First-principles data

ZrPd12Al3 (space group P4/mmm); DFT-r2SCAN; absorption of a small sphere in water (400 to 700 nm) 12 μm²/μm³; absorption of a small sphere in water (700 to 1350 nm) 4.5 μm²/μm³
ScCu5In7 (space group Imm2, no. 44); DFT-r2SCAN; absorption of a small sphere in water (400 to 700 nm) 8.8 μm²/μm³; absorption of a small sphere in water (700 to 1350 nm) 3.0 μm²/μm³